Computed values

monoclinic RbAuH4 in #15 | r²SCAN | B/G ratio 2.25 | speed of sound (longitudinal) 1.98 km s⁻¹ | shear sound velocity 1.05 km s⁻¹ | Debye-averaged speed of sound 1.17 km s⁻¹ | Debye temperature 135 K | κL,min 0.34 W m-1 K-1
tetragonal MgSn3O4 in #107 | HSE | calculated lowest direct band-gap energy E_dir 2.298 eV